First-principles data

| Compound | Space group | Case | Method | Remark | Result |
|---|---|---|---|---|---|
| strontium metaphosphate | P3̄1m | - | SCAN+rVV10 | - | CBM effective mass 0.54 m_0 |
| BeZnS₂ | Pmn2₁ | 300 K | DFT (r2SCAN) | - | cubic anharmonicity of the forces at classical thermal amplitudes as a percentage of the harmonic term 17; percentage contribution of four-phonon processes to the scattering of heat-carrying phonons 6; tunnelling contribution as a percentage of thermal conductivity 0.00 |
| Hf₃Cd₃AgF₂₀ | P6₃/m | - | DFT (r2SCAN) | - | mean Bader atomic volume of silver 15.2 Å³; mean Bader atomic volume of cadmium 14.0 Å³; mean Bader atomic volume of hafnium 9.4 Å³; mean Bader atomic volume of fluorine 15.3 Å³ |
| copper gallium diselenide (110) with an indium(I) bromide (110) overlayer | - | - | r²SCAN+rVV10 with HSE06 band edges | - | valence band offset ΔEv (positive if lower in CuGaSe₂) 0.240 eV; conduction band offset ΔEc (positive if lower in CuGaSe₂) 0.183 eV |
| Ca₂BaO₃ | Immm | - | MACE-MPA-0 (machine-learned potential) | - | shear modulus (VRH average) 40.01 GPa; Hill Young's modulus EH 102.6 GPa; Poisson's ratio from the Hill-averaged bulk and shear moduli 0.282; longitudinal acoustic velocity (polycrystalline average) 5.604 km s⁻¹; polycrystalline shear wave velocity 3.085 km s⁻¹; ΘD (elastic) 394.5 K |
| V₂AgO₆ | P1̄ | - | DFT (r2SCAN) | - | elastic modulus c45 -1.2 GPa; elastic modulus c46 -1.1 GPa; elastic modulus c56 -2.6 GPa |
| Hg₂MgTe₃ | Cc | - | r²SCAN+SOC | The undoped crystal's own electrons and holes change the coefficient by 10 μV/K or more up to 10¹⁸ per cm³ at 600 K and up to 10¹⁹ at 900 K, and the second set's often at heavier doping and lower temperature too. Those values, of which some even have their sign reversed, hang on the gap, and on giving electrons and holes the same relaxation time. r2SCAN usually makes a gap too narrow. HSE06 gives these bands a gap of 0.77 eV | zero-doping Seebeck coefficient at 300 K in the third most conductive principal direction -603 uV/K; zero-doping Seebeck coefficient at 600 K in the third most conductive principal direction -289 uV/K; zero-doping Seebeck coefficient at 900 K in the third most conductive principal direction -190 uV/K |
| PdPtFeV | I4̄m2 | (100) facet, 7.5 Å slab | r²SCAN+rVV10 | doubtful: it includes the strain energy of another functional's geometry | surface energy γ 2.78 J m⁻² |
| Y2AuGa | P21/m | - | DFT (r2SCAN) | - | Au–Ga nearest-neighbor distance 2.85 Å; Y–Au nearest-neighbor distance 2.99 Å |
| CaBaAs₂ | P6̄m2 | (112̄0) facet, 11.8 Å slab | hybrid DFT (HSE06) | - | E_vac − E_VBM 2.99 eV |
| U₂LaK₃Te₆ | C2/m | - | r²SCAN+rVV10 | - | E_above_hull 0.0 meV per atom; cohesive energy Ec 4.25 eV per atom; mass per unit volume 5.54 g/cm3; ΔHf (incl. SOC) -1.390 eV per atom |
| CuCsS₄ | P2₁2₁2₁ | hole transport | HSE06+SOC | The holes are so heavy that they may hop rather than move in bands, which the calculation assumes | peak thermoelectric power factor per relaxation time at 300 K 8.8 ×10¹⁰ W/(m K² s); peak thermoelectric power factor per relaxation time at 600 K 15 ×10¹⁰ W/(m K² s); peak thermoelectric power factor per relaxation time at 900 K 16 ×10¹⁰ W/(m K² s) |
| In₃K₂CsF₁₂ | R3̄m | - | DFT (r2SCAN) | - | volume per atom 19.4 Å3/atom |
| Bi2IrS4Br | C2/m | - | r²SCAN shifted to the HSE06 gap+SOC | - | static refractive index n(0) 3.21; electronic dielectric constant 10.3; optical constant n at 589 nm 3.94; optical anisotropy Δn in the long-wavelength limit 0.638; birefringence at 589 nm 0.928; photon energy hν at the 1 per micron onset of direct absorption 1.89 eV |
| CuFeTa₄ | P4/mcc | - | DFT (r2SCAN) | - | electronic DOS at the Fermi energy 0.79 per eV per atom |
| Ca5MnSe6 | C2/m | at 600 K | r²SCAN+rVV10 | - | ω at 50% κph accumulation (100 nm grains) 60 cm^-1; ω at 90% κph accumulation (100 nm grains) 159 cm^-1 |